Simulation summary

Crystal  Symmetry  Theory  Oxygen K-edge XANES linear dichroic signal [Mb]  BSE core-exciton binding energy of the first O K-edge peak [eV]
Y3InO6  R-3  BSE on r2SCAN  1.04  0.0